{"formula": "Fe6Ge2Si", "sg": "P-62m", "xc": "r2SCAN", "total spin moment [μB per formula unit]": 13.16}
{"formula": "Ag2EuGa2", "sg": "I4/mmm, no. 139", "xc": "PBEsol+U+SOC", "remark": "another spin order may be lower", "total spin moment [μB per formula unit]": 7.18}